Calculated properties

Formula	Space group	Functional	Result
Ge1 Pt1 Si1 Y1	No. 63	r2SCAN meta-GGA	cell volume V (Z = 4) 300.3 Å³; volume per atom 18.77 Å³
Fe4 Ni1 Pd4	No. 139	PET-OMat-S (machine-learned potential)	volume of the conventional unit cell 243.1 Å³; number of atoms in the cell 18
La2Zn5Al3	P-4m2	r2SCAN meta-GGA	conventional cell volume 199.1 Å³; number of atoms in the cell 10
O8 V3 W1	No. 71	DFT (PBEsol)	volume of the conventional unit cell 243.4 Å³; number of atoms in the cell 24